## AuAsF6 [Ia-3]
HSE06 results
computed electronic band gap: 2.54 eV

## MnFeCoSi [F-43m]
r2SCAN results
bulk modulus: 238 GPa

## LaGa6AlN8 [P-42m]
PBEsol results
directionally averaged hole effective mass (harmonic mean): 1.274 m_0
modulus of rigidity (Hill average): 61.25 GPa
Young's modulus (Voigt–Reuss–Hill average): 163.7 GPa
elastic stiffness c11: 234.2 GPa
elastic stiffness c12: 132.7 GPa

## Cd4Zn2STe5 [Cm], Sb substitutional on Te (site 1 of 5), 1-in-15 replacement
r2SCAN results
substitutional energy: 1.81 eV

## TaRuCo [P63/mmc], at 6 GPa
HSE06 results
computed electronic band gap: 0.00 eV

## CoPd4Pt4 [Cm]
PET-OMat-S (machine-learned potential) results
modulus of rigidity (Hill average): 60.65 GPa
Young's modulus (Voigt–Reuss–Hill average): 164.9 GPa
highest phonon frequency at q = 0 for the cell used in the calculation: 202.7 cm⁻¹
Voigt-Reuss-Hill Poisson ratio ν_VRH: 0.360
longitudinal wave velocity of the polycrystalline aggregate: 4.219 km s⁻¹
transverse wave speed cT in a polycrystalline solid: 1.976 km s⁻¹

## YSi3N5 [P212121], Al substitutional on Si, Wyckoff site 4a, (x, y, z) = (0.04, 0.96, 0.04), atomic chemical potentials minimizing the defect formation energy
r2SCAN with HSE06 band edges results
remark: further charges may be stable
formation energy in the 0 charge state with the Fermi level at the valence band maximum: 2.23 eV
formation energy in the -1 charge state with the Fermi level at the valence band maximum: 3.22 eV

## Ba2SnGe2 [Cmmm]
r2SCAN results
interband ε2 averaged over 800–2500 nm: 22

## Sn5S2Se2Te [R3m], +2.4% (10-10) biaxial strain
r2SCAN results
remark: doubtful: the cells may differ in a second way, such as a distortion that only some of them made, so their differences needn't come from the stated change
elastic strain energy: 4.707 meV per atom

## Sc5SbS4 [Immm]
r2SCAN results
plasma frequency ωp: 4.64 eV
root-mean-square Fermi velocity: 5.65 ×10⁵ m/s
interconnect figure of merit ρλ: 13.6 ×10⁻¹⁶ Ω m²
ωp,min: 3.52 eV
ħω_p (max): 5.34 eV
ρ0λ along the best axis: 10.9 ×10⁻¹⁶ Ω m²

## FeCu2Zn [P4/mmm]
r2SCAN results
remark: doubtful: the run may have ended in a false, metastable or unconverged electronic or spin state
density of states within about 0.4 eV of the Fermi energy: 0.841 states/eV per atom
maximum spin magnetic moment on a single atom: 2.709 Bohr magnetons

## C4H12I4N2 [P-1]
TASK results
remark: doubtful
effective mass of electrons: 2.09 m_0

## a-HfO (atomic ratio Hf:O = 33.3:66.7), interstitial Au atom, site average
HSE06 results
remark: this method failed its lab check; a learned potential made the glass
acceptor level (0/-1) above Ev: 2.97 eV
acceptor level (0/-1) below Ec: 2.68 eV
transition level (+3/+1) above Ev: 1.46 eV
transition level (+3/+1) below Ec: 4.20 eV
transition level (+1/-1) above Ev: 3.40 eV
transition level (+1/-1) below Ec: 2.26 eV

## SrCu2CdSn [Cm], spin polarization neglected
r2SCAN results
volumetric mass density: 6.64 g/cm³
cohesive energy Ec: 3.03 eV per atom
density of states at the Fermi level: 0.40 per eV per atom

## Cs2Zn3GeP4 [C222]
r2SCAN+rVV10 results
E above hull: 9 meV per atom
cohesive energy Ec: 2.92 eV per atom
volumetric mass density: 4.60 g/cm³

## Ti6RhSb2 [P-62m]
r2SCAN results
⟨q_Bader⟩(Ti): 1.05 e
⟨q_Bader⟩(Rh): -2.60 e
⟨q_Bader⟩(Sb): -1.86 e

## SiPb [Iba2]
HSE06 results
computed electronic band gap: 0.00 eV

## ZnCrO3 [R-3]
SevenNet-0 (machine-learned potential) results
wavenumber of the lowest-lying optical phonon at the Brillouin zone centre (negative if imaginary): -84.22 cm⁻¹

## SrBiVO5 [P-1]
Meep, on r2SCAN with the gap of HSE06 results
wire grid polarizer contrast ratio at 365 nm: 0.0 dB
optical transmission through the wire-grid polarizer (WGP) at 365 nm: 96 %

## Rh2SnS3 [P-3m1]
r2SCAN results
Sn-site Vzz: -9.62 ×10²¹ V/m²
η of the EFG at Sn: 0.00
S-site Vzz: 4.82 ×10²¹ V/m²
η of the EFG at S: 0.97
absolute value of eQV_zz/h at the sulfur nucleus: 8.09 MHz
max. NQR freq. (S): 4.63 MHz

## NaSrSb [F-43m]
TM results
computed Eg^dir: 1.702 eV

## AgIn0.267Ga0.733O2 [R-3m], random substitutional alloy
HSE06 results
computed Eg (with SOC): 1.85 eV
smallest vertical energy gap at the Brillouin-zone points calculated: 3.08 eV
computed band gap bowing parameter: 0.26 eV

## BaCu2GeS4 [I222]
PBEsol results
effective mass of electrons: 0.39 m_0

## Sc4Ge2N [I4/mmm]
r2SCAN results
resistivity × MFP, worst axis: 24.2 ×10⁻¹⁶ Ω m²
current spin polarization: 30 %